HfSi$_{5}$N$_{8}$ in Pm, monoclinic
functional: PET-MAD-S 1.6 (machine-learned potential)
volume of the unit cell: 159.6 Å³
number of formula units Z: 1

In$_{2}$Al$_{2}$AsBi$_{3}$ in P3m1, trigonal
functional: LC-ωPBE
volume of the conventional unit cell (Z = 1): 242.9 Å³

YIrSi$_{3}$ in I4mm, tetragonal
functional: PBEsol
conventional cell volume (Z = 2): 168.1 Å³

CdZnS2 in P3m1
functional: SevenNet-l3i5 (machine-learned potential)
unit cell volume: 92.58 Å³
number of formula units Z: 1
volume per atom: 23.14 Å³

Mg$_{3}$BeS$_{2}$Se$_{2}$ in R3m, rhombohedral
functional: r²SCAN+D3(BJ)
cell volume (hexagonal axes, Z = 3): 526.3 Å³

KLi$_{5}$Sb$_{2}$ in R$\bar{3}$m, rhombohedral
functional: r²SCAN
cell volume (hexagonal axes): 526.1 Å³
number of atoms in the cell: 24
volume per atom: 21.92 Å³

hafnium orthosilicate (HfSiO$_{4}$) in Pmmm, orthorhombic
functional: MACE-MPA-0+D3(BJ) (machine-learned potential)
conventional cell volume: 124.2 Å³
number of atoms in the cell: 12

K$_{4}$Al$_{6}$O$_{11}$ in R3, rhombohedral
functional: r²SCAN
conventional cell volume (hexagonal axes): 746.5 Å³
number of atoms in the cell: 63
volume per atom: 11.85 Å³

Al$_{3}$GaO$_{4}$ in P1, triclinic
functional: SCAN+rVV10
cell volume V: 117.3 Å³
number of formula units Z: 1

Hf$_{3}$Ni$_{4}$Ge$_{2}$Si$_{2}$ in Immm, orthorhombic
functional: r²SCAN
volume of the conventional unit cell: 314.4 Å³
number of formula units Z: 2

VGa$_{2}$Al in I$\bar{4}$m2, tetragonal
functional: r²SCAN
volume of the conventional unit cell (8 atoms): 114.6 Å³
volume per atom: 14.33 Å³

Y$_{4}$Ti$_{4}$Sn$_{3}$Ge in I4mm, tetragonal
functional: HSE03
remark: doubtful
conventional cell volume: 559.9 Å³
number of atoms in the cell: 24
volume per atom: 23.33 Å³